First-principles data

NaP2 (C2/m) by r2SCAN meta-GGA => ⟨V_Bader⟩(Na) 10.2 Å3, ⟨V_Bader⟩(P) 26.8 Å3